{"compound": "HfN3Ti2", "space_group": "Immm", "method": "PET-MAD-S 1.6 (machine-learned potential)", "unit cell volume [Å³]": 123.8, "number of atoms in the cell": 12}
{"compound": "CsCl-type CoSi", "space_group": "Pm-3m", "method": "MACE-MPA-0 (machine-learned potential)", "unit cell volume [Å³]": 20.81, "number of formula units Z": 1, "volume per atom [Å³]": 10.41}
{"compound": "AlHNaP", "space_group": "P63mc", "method": "DFT-LDA", "unit cell volume [Å³]": 132.4, "number of atoms in the cell": 8, "volume per atom [Å³]": 16.55}
{"compound": "Cl3H3O", "space_group": "Cm", "method": "r2SCAN+D4", "unit cell volume (Z = 2) [Å³]": 231.8, "volume per atom [Å³]": 16.56}
{"compound": "WReS3Se", "space_group": "P3m1", "method": "rVV10", "unit cell volume (6 atoms) [Å³]": 114.0}
{"compound": "KH3N3C3O3Cl", "space_group": "R3m", "method": "OFR2", "unit cell volume (hexagonal axes, 42 atoms) [Å³]": 644.3}
{"compound": "InHfS2", "space_group": "R-3m", "method": "GGA-PBEsol", "unit cell volume (hexagonal axes, Z = 3) [Å³]": 265.3}
{"compound": "BaO2", "space_group": "Immm", "method": "MACE-MPA-0 (machine-learned potential)", "unit cell volume (Z = 2) [Å³]": 112.5}
{"compound": "Mn5Co6Ga", "space_group": "Cmmm", "method": "MACE-MPA-0 (machine-learned potential)", "unit cell volume [Å³]": 285.5, "number of atoms in the cell": 24}
{"compound": "B2BeC2", "space_group": "P63/mmc", "method": "r²SCAN", "unit cell volume (20 atoms) [Å³]": 156.0}
{"compound": "GaTiZnZr", "space_group": "I-4m2", "method": "GGA-PBEsol", "unit cell volume (Z = 2) [Å³]": 131.8}
{"compound": "Y3Ru2Cd", "space_group": "P4/mmm", "method": "PET-OMat-S (machine-learned potential)", "unit cell volume [Å³]": 132.9, "number of formula units Z": 1}
{"compound": "ErLiSe2", "space_group": "R-3m", "method": "r2SCAN+rVV10", "unit cell volume (hexagonal axes, 12 atoms) [Å³]": 267.8, "volume per atom [Å³]": 22.32}
{"compound": "C6H4F4Cl2N2", "space_group": "P-1", "method": "r2SCAN+D3(BJ)", "unit cell volume (18 atoms) [Å³]": 231.0, "volume per atom [Å³]": 12.83}
{"compound": "MoNa2O2S2", "space_group": "C2/c", "method": "r²SCAN", "unit cell volume [Å³]": 587.8, "number of atoms in the cell": 28}
{"compound": "Bi2Te3", "space_group": "R-3m", "method": "PBE+D3(BJ)", "unit cell volume (hexagonal axes) [Å³]": 504.4, "number of formula units Z": 3}
{"compound": "Cl2Rb", "space_group": "I4/mmm", "method": "r²SCAN", "unit cell volume [Å³]": 423.4, "number of atoms in the cell": 12}
{"compound": "Ag3F7Hf", "space_group": "Cm", "method": "SevenNet-0 (machine-learned potential)", "unit cell volume [Å³]": 347.1, "number of formula units Z": 2}
{"compound": "MgNaO6WY", "space_group": "P21", "method": "r²SCAN", "unit cell volume (Z = 2) [Å³]": 228.2, "volume per atom [Å³]": 11.41}
{"compound": "C2Ta2TiV", "space_group": "Pm", "method": "r2SCAN+SOC", "unit cell volume [Å³]": 76.75, "number of atoms in the cell": 6}
{"compound": "W2MoTaS8", "space_group": "P3m1", "method": "PBE+D3(BJ)", "unit cell volume (Z = 1) [Å³]": 212.3}
{"compound": "Ba2HfTiRh2As4", "space_group": "C222", "method": "PET-OMAD-S (machine-learned potential)", "unit cell volume [Å³]": 440.5, "number of formula units Z": 2}
{"compound": "Li6MoO6", "space_group": "R-3", "method": "GGA-PBEsol", "unit cell volume (hexagonal axes) [Å³]": 386.8, "number of atoms in the cell": 39}
{"compound": "CaIr2Si", "space_group": "Cmcm", "method": "r²SCAN", "unit cell volume (Z = 4) [Å³]": 272.2}